Calculated properties

Task: estimate the r2SCAN with HSE06 band edges result for a P-on-Al antisite defect (PAl) in ordered Ga0.5Al0.5P [No. 115] (in the growth that favours it most).
Answer: formation energy (EF = Eg/2) 1.69 eV